Computed values

crystal	symmetry	theory	spectral reflectance R(λ) at 450 nm [%]	spectral reflectance R(λ) at 550 nm [%]	spectral reflectance R(λ) at 633 nm [%]	spectral reflectance R(λ) at 650 nm [%]
rhombohedral Mg₄Ag₃Bi	No. 166	r²SCAN	69	70	67	66
cubic Mg₄Ir₇As₆	No. 229	r²SCAN	40	49	50	49